Crystal; Symmetry; Theory; Result
ZrCoPdZn; #216; r²SCAN; "plasma frequency 3.66 eV; rms Fermi velocity 4.58 ×10⁵ m/s; resistivity times mean free path 17.7 ×10⁻¹⁶ Ω m²"
Sc2Mg2Zn; #139; r²SCAN; "plasma frequency 3.08 eV; rms Fermi velocity 3.34 ×10⁵ m/s; resistivity times mean free path 19.0 ×10⁻¹⁶ Ω m²; lowest plasma frequency 2.65 eV; highest plasma frequency 3.27 eV; resistivity times mean free path along best axis 17.6 ×10⁻¹⁶ Ω m²"
AgW6Te6; #12; r2SCAN+rVV10; "plasma frequency 1.37 eV; rms Fermi velocity 2.65 ×10⁵ m/s; resistivity times mean free path 77.7 ×10⁻¹⁶ Ω m²; lowest plasma frequency 0.70 eV; highest plasma frequency 1.75 eV; resistivity times mean free path along best axis 57.3 ×10⁻¹⁶ Ω m²"
ScRuB4; #65; r²SCAN; "plasma frequency 3.61 eV; rms Fermi velocity 4.93 ×10⁵ m/s; resistivity times mean free path 20.6 ×10⁻¹⁶ Ω m²; lowest plasma frequency 2.99 eV; highest plasma frequency 4.44 eV; resistivity times mean free path along best axis 13.8 ×10⁻¹⁶ Ω m²"
Co2Ni3Ir; Cmmm; r²SCAN; "plasma frequency 5.10 eV; rms Fermi velocity 4.42 ×10⁵ m/s; resistivity times mean free path 10.2 ×10⁻¹⁶ Ω m²; lowest plasma frequency 4.89 eV; highest plasma frequency 5.44 eV; resistivity times mean free path along best axis 9.41 ×10⁻¹⁶ Ω m²"
V4Ge2CN; #164; r²SCAN; "plasma frequency 3.91 eV; rms Fermi velocity 3.50 ×10⁵ m/s; resistivity times mean free path 12.2 ×10⁻¹⁶ Ω m²; lowest plasma frequency 2.77 eV; highest plasma frequency 4.37 eV; resistivity times mean free path along best axis 9.59 ×10⁻¹⁶ Ω m²"
Y2Ru2Zn3; #12; r²SCAN; "plasma frequency 3.29 eV; rms Fermi velocity 3.41 ×10⁵ m/s; resistivity times mean free path 17.1 ×10⁻¹⁶ Ω m²; lowest plasma frequency 2.83 eV; highest plasma frequency 3.50 eV; resistivity times mean free path along best axis 15.4 ×10⁻¹⁶ Ω m²"
Sr2Pd4GeBi3; P-4m2; r²SCAN; "plasma frequency 4.30 eV; rms Fermi velocity 5.74 ×10⁵ m/s; resistivity times mean free path 16.2 ×10⁻¹⁶ Ω m²; lowest plasma frequency 2.74 eV; highest plasma frequency 4.89 eV; resistivity times mean free path along best axis 12.8 ×10⁻¹⁶ Ω m²"